Simulation summary

monoclinic NaAu2P3 (sodium gold phosphide) (C2/c, #15) by r²SCAN+rVV10 => unit-cell volume 465.8 Å³, number of atoms in the cell 24, volume per atom 19.41 Å³
antiperovskite Sr3SnO (Pm-3m) by SevenNet-l3i5 (machine-learned potential) => volume of the conventional unit cell 139.2 Å³, number of formula units Z 1
tetragonal IrCuHg2 intermetallic (P4/mmm, #123) by PBE => unit cell volume (Z = 1) 67.83 Å³
Mn2Co3Zn (P-3m1) by r2SCAN => volume of the unit cell (Z = 2) 142.1 Å³
monoclinic In2GaAlAs2N2 (Pm, #6) by MACE-MPA-0 (machine-learned potential) => unit cell volume (8 atoms) 151.8 Å³
trigonal CaMg2Bi2 intermetallic (P-3m1, #164) by PET-OMat-S (machine-learned potential) => cell volume V 154.3 Å³, number of atoms in the cell 5, volume per atom 30.86 Å³
tetragonal KSb4F13 (I-4, #82) by r2SCAN => unit cell volume 581.0 Å³, number of atoms in the cell 36, volume per atom 16.14 Å³
monoclinic Sc2Nb2AuAg intermetallic (Cm, #8) by PBE => unit cell volume 231.6 Å³, number of atoms in the cell 12
orthorhombic GaB3N2As2 (Pmm2, #25) by rVV10 => unit cell volume (8 atoms) 117.5 Å³
hexagonal GaP (gallium phosphide) (P63/mmc, #194) by PBEsol => volume of the conventional unit cell 66.57 Å³, number of formula units Z 2
trigonal V2C (vanadium carbide) (P-3m1, #164) by r2SCAN => cell volume V (Z = 1) 32.28 Å³, volume per atom 10.76 Å³
monoclinic SnSi2 (tin silicide) (C2/m, #12) by GFN1-xTB (tight binding) => unit cell volume 298.3 Å³, number of formula units Z 4
orthorhombic SrMg4Si (strontium magnesium silicide) (Cmcm, #63) by r2SCAN => unit-cell volume (Z = 4) 585.1 Å³
tetragonal ScPd2Ge2 (scandium palladium germanide) (I4/mmm, #139) by r2SCAN => unit cell volume (10 atoms) 172.3 Å³
tetragonal Au2ClI (P4mm, #99) by rev-vdW-DF2 => volume of the conventional unit cell 104.4 Å³, number of formula units Z 1
rhombohedral Nb2Mn3Ge (niobium manganese germanide) (R-3m, #166) by MACE-MPA-0 (machine-learned potential) => conventional cell volume (hexagonal axes) 246.6 Å³, number of atoms in the cell 18
trigonal SrGe2Se3 (P-3m1, #164) by M06-SX => unit-cell volume 152.5 Å³, number of atoms in the cell 6
tetragonal La2NiO4 (lanthanum nickel oxide) (I4/mmm, #139) by PBEsol => cell volume V 194.1 Å³, number of formula units Z 2
trigonal Na2Se (sodium selenide) (P-3m1, #164) by vdW-DF-cx => volume of the unit cell 82.58 Å³, number of formula units Z 1
cubic LaAlO3 (Pm-3m) by PBE => unit cell volume 55.72 Å³, number of atoms in the cell 5, volume per atom 11.14 Å³
half-Heusler ZrPdSn by r2SCAN => unit-cell volume 257.4 Å³, number of formula units Z 4
TaNbCN (Imm2) by LDA => unit cell volume 172.5 Å³, number of atoms in the cell 16
ZnTe (zinc telluride) by PET-MAD-S 1.6 (machine-learned potential) => conventional cell volume 228.2 Å³, number of formula units Z 4
3C-SiC (F-43m) by LDA => cell volume V (8 atoms) 81.61 Å³, volume per atom 10.20 Å³
rhombohedral In5Al3P4Sb4 (R3m, #160) by LDA => unit-cell volume (hexagonal axes) 1303 Å³, number of formula units Z 3
CoAu2Ni3Si6 (P4mm) by r2SCAN => cell volume V (Z = 1) 156.4 Å³
BaAg2SnS4 (I222) by PBEsol => unit cell volume 387.5 Å³, number of formula units Z 2
trigonal HfZr2O6 (hafnium zirconium oxide) (P-3m1, #164) by r2SCAN => unit cell volume 97.88 Å³, number of formula units Z 1
tetragonal HgCdC4N4S4 (I-4, #82) by PBEsol => unit cell volume (28 atoms) 598.8 Å³, volume per atom 21.38 Å³
monoclinic TlPF4 (C2, #5) by r2SCAN => volume of the conventional unit cell (12 atoms) 217.7 Å³, volume per atom 18.14 Å³
MgTi4AlC2 (P-6m2) by PBEsol => unit cell volume (Z = 1) 114.9 Å³, volume per atom 14.37 Å³
orthorhombic Ti3S (titanium sulfide) (Cmcm, #63) by r²SCAN+SOC => unit cell volume (16 atoms) 240.1 Å³, volume per atom 15.00 Å³